Sr3MgIr2O9 (space group P-3m1) was studied in r2SCAN (remark: has imaginary modes; may be too low, without LO-TO splitting), where its highest phonon frequency equals 803 cm-1.
Within r2SCAN+rVV10, Ba5CrN5 (space group C2/m) (remark: may be too low, without LO-TO splitting) is found to have a highest phonon frequency of 847 cm-1.
Pt2GaCrO8 (space group Cmmm) was studied in r2SCAN (remark: may be too low, without LO-TO splitting), where its highest phonon frequency equals 763 cm-1.
NaInTe2 (space group I4/mcm) was studied in r2SCAN+rVV10, where its highest phonon frequency equals 199 cm-1, its mean phonon frequency equals 96 cm-1, its Debye temperature of the mean phonon frequency equals 184 K, its widest phonon gap equals 0 cm-1, its zero point energy equals 17.8 meV/atom and its isochoric specific heat at 298 K equals 0.248 J/(g K).
RbCuHfSe2S (space group Cmcm) was studied in r2SCAN, where its highest phonon frequency equals 318 cm-1, its mean phonon frequency equals 142 cm-1, its Debye temperature of the mean phonon frequency equals 272 K, its widest phonon gap equals 0 cm-1, its zero point energy equals 26.3 meV/atom and its isochoric specific heat at 298 K equals 0.276 J/(g K).
Within r2SCAN, ortho-II Ba4Y2Cu6O13 (remark: may be too low, without LO-TO splitting) is found to have a highest phonon frequency of 665 cm-1.
Al2TeSe4 (space group I4/m) was studied in r2SCAN+rVV10, where its highest phonon frequency equals 449 cm-1, its mean phonon frequency equals 183 cm-1, its Debye temperature of the mean phonon frequency equals 351 K, its widest phonon gap equals 78 cm-1, its zero point energy equals 34.0 meV/atom and its isochoric specific heat at 298 K equals 0.323 J/(g K).
Nd4N2Te3 (space group Pnma) was studied in r2SCAN+rVV10, where its highest phonon frequency equals 622 cm-1, its mean phonon frequency equals 186 cm-1, its Debye temperature of the mean phonon frequency equals 356 K, its widest phonon gap equals 152 cm-1, its zero point energy equals 34.6 meV/atom and its isochoric specific heat at 298 K equals 0.206 J/(g K).
TlMoO2(PO4) (space group Fddd) was studied in r2SCAN, where its highest phonon frequency equals 1168 cm-1, its highest longitudinal phonon frequency at gamma equals 1168 cm-1, its mean phonon frequency equals 425 cm-1, its Debye temperature of the mean phonon frequency equals 816 K, its widest phonon gap equals 256 cm-1 and its zero point energy equals 79.1 meV/atom.
4H-NbSe2 (space group P-6m2) was studied in r2SCAN+rVV10, where its highest phonon frequency equals 301 cm-1, its mean phonon frequency equals 177 cm-1, its Debye temperature of the mean phonon frequency equals 339 K, its widest phonon gap equals 0 cm-1, its zero point energy equals 32.9 meV/atom and its isochoric specific heat at 298 K equals 0.279 J/(g K). When NbSe2 (P63/mmc) is measured, the Debye temperature is 210 K.
Within r2SCAN, Ba2BiInO6 (space group Fm-3m) (remark: has imaginary modes; may be too low, without LO-TO splitting) is found to have a highest phonon frequency of 705 cm-1.
Within r2SCAN, KBaPO4 (space group Pnma) is found to have a highest phonon frequency of 1100 cm-1, a highest longitudinal phonon frequency at gamma of 1099 cm-1, a mean phonon frequency of 386 cm-1, a Debye temperature of the mean phonon frequency of 741 K, a widest phonon gap of 349 cm-1 and a zero point energy of 71.8 meV/atom.
Within r2SCAN+U, Rb2NiO2 (space group I4/mmm) is found to have a highest phonon frequency of 887 cm-1, a highest longitudinal phonon frequency at gamma of 887 cm-1, a mean phonon frequency of 210 cm-1, a Debye temperature of the mean phonon frequency of 402 K, a widest phonon gap of 439 cm-1 and a zero point energy of 39.0 meV/atom.
double perovskite Ba2MgUO6 was studied in r2SCAN (remark: has imaginary modes), where its highest phonon frequency equals 751 cm-1.
Within r2SCAN+rVV10, C12H2AgCl2N4 (space group P2/c) is found to have a highest phonon frequency of 3192 cm-1, a mean phonon frequency of 763 cm-1, a Debye temperature of the mean phonon frequency of 1463 K, a widest phonon gap of 934 cm-1, a zero point energy of 141.9 meV/atom and an isochoric specific heat at 298 K of 0.748 J/(g K).
O3-NaRhO2 was studied in r2SCAN, where its highest phonon frequency equals 621 cm-1, its highest longitudinal phonon frequency at gamma equals 621 cm-1, its mean phonon frequency equals 354 cm-1, its Debye temperature of the mean phonon frequency equals 679 K, its widest phonon gap equals 73 cm-1 and its zero point energy equals 65.9 meV/atom.
PtIn6Ge2O9 (space group Fm-3m) was studied in r2SCAN, where its highest phonon frequency equals 784 cm-1, its mean phonon frequency equals 299 cm-1, its Debye temperature of the mean phonon frequency equals 574 K, its widest phonon gap equals 211 cm-1, its zero point energy equals 55.7 meV/atom and its isochoric specific heat at 298 K equals 0.313 J/(g K).
LaZnSn (space group P63/mmc) was studied in r2SCAN, where its highest phonon frequency equals 188 cm-1, its mean phonon frequency equals 116 cm-1, its Debye temperature of the mean phonon frequency equals 223 K, its widest phonon gap equals 18 cm-1, its zero point energy equals 21.6 meV/atom and its isochoric specific heat at 298 K equals 0.225 J/(g K).
Within r2SCAN+rVV10, Pb2Cu(OH)4Cl2 (space group P4mm) is found to have a highest phonon frequency of 3658 cm-1, a highest longitudinal phonon frequency at gamma of 3658 cm-1, a mean phonon frequency of 668 cm-1, a Debye temperature of the mean phonon frequency of 1282 K, a widest phonon gap of 2710 cm-1 and a zero point energy of 124.3 meV/atom.
Ag4HgGe2S7 (space group Cc) was studied in r2SCAN, where its highest phonon frequency equals 422 cm-1, its highest longitudinal phonon frequency at gamma equals 422 cm-1, its mean phonon frequency equals 175 cm-1, its Debye temperature of the mean phonon frequency equals 335 K, its widest phonon gap equals 26 cm-1 and its zero point energy equals 32.5 meV/atom.
Within r2SCAN+rVV10, Pd3V2S8 (space group P-3m1) is found to have a highest phonon frequency of 589 cm-1, a highest longitudinal phonon frequency at gamma of 589 cm-1, a mean phonon frequency of 243 cm-1, a Debye temperature of the mean phonon frequency of 466 K, a widest phonon gap of 99 cm-1 and a zero point energy of 45.2 meV/atom.
Within r2SCAN+U, LaCr3(BO3)4 (space group R32) is found to have a highest phonon frequency of 1429 cm-1, a highest longitudinal phonon frequency at gamma of 1428 cm-1, a mean phonon frequency of 546 cm-1, a Debye temperature of the mean phonon frequency of 1047 K, a widest phonon gap of 175 cm-1 and a zero point energy of 101.5 meV/atom.
γ-GaSe (space group R3m) was studied in r2SCAN+rVV10, where its highest phonon frequency equals 310 cm-1, its mean phonon frequency equals 164 cm-1, its Debye temperature of the mean phonon frequency equals 315 K, its widest phonon gap equals 43 cm-1, its zero point energy equals 30.5 meV/atom and its isochoric specific heat at 298 K equals 0.315 J/(g K). In experiments on GaSe (hexagonal, P63/mmc), the Debye temperature is 190 K (at 0 K).
Lu2Mo3O12 (space group C2/c) was studied in r2SCAN, where its highest phonon frequency equals 959 cm-1, its highest longitudinal phonon frequency at gamma equals 959 cm-1, its mean phonon frequency equals 385 cm-1, its Debye temperature of the mean phonon frequency equals 739 K, its widest phonon gap equals 166 cm-1 and its zero point energy equals 71.6 meV/atom.